First-principles data

Task: estimate the PBE0 result for the Sn–W complex (SnIn–WIn) in ZnGaInO4 (space group #10) (ordered alloy phase) (remark: Sn_In–W_In(+4) may not be converged; W_In(+3) may not be converged).
Answer: complex binding energy for Sn_In^{+} + W_In^{3+} → (Sn_In-W_In)^{4+} (isolated defects minus complex) -0.88 eV

Q: What does r²SCAN give for the N–H complex (N_O–H_i) in θ-Al2O3?
A: The complex binding energy for N_O^{+} + H_i^{+} → (N_O-H_i)^{2+} (isolated defects minus complex) is -0.30 eV, the complex binding energy for N_O^{-} + H_i^{+} → (N_O-H_i)^{0} (isolated defects minus complex) is 2.19 eV and the complex binding energy for N_O^{-} + H_i^{-} → (N_O-H_i)^{2-} (isolated defects minus complex) is -0.79 eV.

Q: What does PBE0 give for the Si–vacancy complex (SiZr–VZr) in monoclinic ZrO2 (space group #14) (remark: the host may rearrange around Si_Zr–v_Zr(0); the host may rearrange around v_Zr(0); v_Zr can rearrange into a lower defect)?
A: The complex binding energy for Si_Zr^{0} + V_Zr^{0} → (Si_Zr-V_Zr)^{0} (isolated defects minus complex) is 0.87 eV.

Task: estimate the HSE result for the Mg–S complex (MgHf–SO) in monoclinic HfO2 (space group #14).
Answer: complex binding energy for Mg_Hf^{2-} + S_O^{4+} → (Mg_Hf-S_O)^{2+} (isolated defects minus complex) 4.22 eV, complex binding energy for Mg_Hf^{2-} + S_O^{2+} → (Mg_Hf-S_O)^{0} (isolated defects minus complex) 2.09 eV and complex binding energy for Mg_Hf^{2-} + S_O^{0} → (Mg_Hf-S_O)^{2-} (isolated defects minus complex) 0.94 eV

Task: estimate the HSE result for the Mg–Ti complex (MgHf–TiHf) in ordered Hf0.5Zr0.5O2 (space group #7) (ordered alloy phase) (remark: the host may rearrange around Mg_Hf(0)).
Answer: complex binding energy for neutral pair from neutral constituents (isolated defects minus complex) 0.37 eV

Q: What does HSE give for the Hf–K complex (Hf_Si–K_i) in α-quartz SiO2 (space group #154) (remark: the host may rearrange around Hf_Si–K_i(0))?
A: The complex binding energy for neutral pair from neutral constituents (isolated defects minus complex) is 0.96 eV.

Task: estimate the HSE result for the H–N complex (H_i–N_i) in AlN.
Answer: complex binding energy for p-type limit, E_F = E_v (isolated defects minus complex) -0.88 eV, complex binding energy for E_F = E_v + E_g/2 (isolated defects minus complex) 2.34 eV and complex binding energy for neutral pair from neutral constituents (isolated defects minus complex) 3.71 eV

Q: What does HSE give for the Pt–Si complex (Pt_Si–Si_i) in Si (remark: Pt_Si–Si_i(0) has rearranged away from the named sites)?
A: The complex binding energy for Pt_Si^{0} + Si_i^{0} → (Pt_Si-Si_i)^{0} (isolated defects minus complex) is 3.81 eV.